Computed values

ZrCoAs (space group P-42m); RPBE; unit-cell volume: 212.6 Å³; number of atoms in the cell: 12
monoclinic Au3PdSb (space group P2/m, monoclinic); LDA; unit-cell volume (Z = 2): 187.6 Å³; volume per atom: 18.76 Å³
CmZnSbO (space group P4/nmm); r2SCAN; unit-cell volume (8 atoms): 162.0 Å³
RbLi2As (space group R3m); r2SCAN; unit-cell volume (hexagonal axes, 12 atoms): 325.1 Å³
monoclinic CePaV2O8 (space group C2, monoclinic); r2SCAN+U; unit-cell volume (Z = 2): 284.6 Å³
monoclinic Ca2PtN2 (space group C2/m, monoclinic); r2SCAN+rVV10; unit-cell volume: 145.5 Å³; number of atoms in the cell: 10; volume per atom: 14.55 Å³
hexagonal CaHgSn (space group P63mc, hexagonal); r2SCAN; unit-cell volume: 158.0 Å³; number of formula units Z: 2; volume per atom: 26.33 Å³
tetragonal Cu2TlSe2 (space group I4/mmm, tetragonal); PBEsol; unit-cell volume (10 atoms): 202.0 Å³; volume per atom: 20.20 Å³
delafossite PdCoO2; MACE-MPA-0 (machine-learned potential); unit-cell volume (hexagonal axes, 12 atoms): 131.9 Å³
monoclinic Y8Si (space group P21/c, monoclinic); r2SCAN; unit-cell volume (Z = 8): 2275 Å³
monoclinic AgAuTe4 (space group P2/c, monoclinic); r2SCAN; unit-cell volume: 353.0 Å³; number of formula units Z: 2
orthorhombic Ti8Si (space group Fmmm, orthorhombic); r2SCAN; unit-cell volume: 1216 Å³; number of formula units Z: 8
monoclinic ZrSnBr8 (space group P2, monoclinic); MACE-MPA-0+D3(BJ) (machine-learned potential); unit-cell volume: 321.2 Å³; number of formula units Z: 1
hexagonal Ba2Mg6Sn3 (space group P-62m, hexagonal); SevenNet-l3i5 (machine-learned potential); unit-cell volume: 334.9 Å³; number of atoms in the cell: 11
hexagonal Ag2Ga (space group P-62m, hexagonal); r2SCAN; unit-cell volume (9 atoms): 151.2 Å³; volume per atom: 16.80 Å³
Ti6MoAlC4 (space group P-6m2); SOGGA; unit-cell volume (Z = 1): 146.3 Å³
NbMoAg2Al4 (space group P-4m2); PET-OMat-S (machine-learned potential); unit-cell volume (8 atoms): 130.3 Å³; volume per atom: 16.29 Å³
LiSn3 (space group R-3m); r2SCAN; unit-cell volume (hexagonal axes): 728.6 Å³; number of formula units Z: 6
Rb2NaCrF5 (space group P4/mmm); HSE06; unit-cell volume (Z = 1): 160.4 Å³
PtSO4 (space group Cmcm); SevenNet-0 (machine-learned potential) (remark: doubtful: it relaxed to a cell whose proportions differ from the given one's by over 8%); unit-cell volume: 315.2 Å³; number of atoms in the cell: 24
(H3O)Mg(SO3F)3 (space group R3); r2SCAN+rVV10; unit-cell volume (hexagonal axes, 60 atoms): 792.6 Å³
orthorhombic Ti3V3Au2 (space group Pmm2, orthorhombic); r2SCAN; unit-cell volume (Z = 1): 124.3 Å³
In3GaGe4O14 (space group R-3m); r2SCAN; unit-cell volume (hexagonal axes, 66 atoms): 676.9 Å³
SnGe (space group F-43m); GFN1-xTB (tight binding); unit-cell volume: 226.1 Å³; number of atoms in the cell: 8